DFT results

| formula | symmetry | functional | result |
|---|---|---|---|
| Ba₄PBr₅ | Immm | DFT (PBEsol) | conventional cell volume 763.6 Å³; number of formula units Z 2 |
| PtNi3 | C2/m | DFT (PBE) | conventional cell volume 196.1 Å³; number of formula units Z 4; volume per atom 12.26 Å³ |
| monoclinic Cu₂GeS₃ | Cc | DFT (PBE) | conventional cell volume (Z = 4) 454.1 Å³ |
| TaSbO₄ | Pnna | r2SCANh | conventional cell volume (Z = 4) 326.2 Å³ |
| LiIn₂ | P-3m1 | DFT (PBEsol) | conventional cell volume (Z = 1) 66.14 Å³; volume per atom 22.05 Å³ |
| TaNb3V2Se16S2 | Pm | r2SCAN+rVV10 | conventional cell volume 505.0 Å³; number of atoms in the cell 24; volume per atom 21.04 Å³ |
| SnGe | Cm | DFT-LDA | conventional cell volume 326.0 Å³; number of formula units Z 6 |
| ordered TaSi₀.₅Ge₁.₅ | Cm | r2SCAN meta-GGA | conventional cell volume 188.3 Å³; number of atoms in the cell 12; volume per atom 15.69 Å³ |
| AlP | P6₃/mmc | GFN1-xTB (tight binding) | conventional cell volume (4 atoms) 117.3 Å³ |
| Cs2ZnCl4F | P4/mmm | SevenNet-l3i5 (machine-learned potential) | conventional cell volume 258.8 Å³; number of atoms in the cell 8 |
| gamma′-Ni₃Al | Pm-3m | MS2 | conventional cell volume (4 atoms) 43.60 Å³ |
| Sn₄As₃ | R-3m | DFT (PBE) | conventional cell volume (hexagonal axes, 21 atoms) 560.3 Å³ |
| PdNiGe₂ | P4mm | MACE-MPA-0 (machine-learned potential) | conventional cell volume (Z = 1) 59.04 Å³; volume per atom 14.76 Å³ |
| InBSb2 | P3m1 | PET-OMat-S (machine-learned potential) | conventional cell volume (4 atoms) 103.6 Å³ |
| imiterite (Ag₂HgS₂) | P2₁/c | r2SCAN meta-GGA | conventional cell volume 207.5 Å³; number of formula units Z 2 |
| NbAs | I4₁md | WC | conventional cell volume (Z = 4) 138.5 Å³ |
| Ba₅Mg | P4/mmm | r2SCAN meta-GGA | conventional cell volume 356.9 Å³; number of formula units Z 1 |
| CuBO2 | I-42d | DFT (PBE) | conventional cell volume 132.3 Å³; number of formula units Z 4 |
| perovskite RbMnF₃ | - | CHGNet 0.3.0 (machine-learned potential) | conventional cell volume 79.50 Å³; number of atoms in the cell 5 |
| Hg₇S₆Te | R-3m | DFT (PBEsol) | conventional cell volume (hexagonal axes, 42 atoms) 891.6 Å³; volume per atom 21.23 Å³ |
| MnCoNiSi | F-43m | DFT (PBE) | conventional cell volume (16 atoms) 183.1 Å³ |
| LiSiNO | R3m | SevenNet-l3i5 (machine-learned potential) | conventional cell volume (hexagonal axes, 12 atoms) 116.4 Å³ |
| SrPbSn2O6 | I-42m | MACE-MPA-0 (machine-learned potential) | conventional cell volume 276.6 Å³; number of atoms in the cell 20 |
| Cd2Sb2O7 | Fd-3m | r2SCAN+rVV10 | conventional cell volume (88 atoms) 1083 Å³; volume per atom 12.31 Å³ |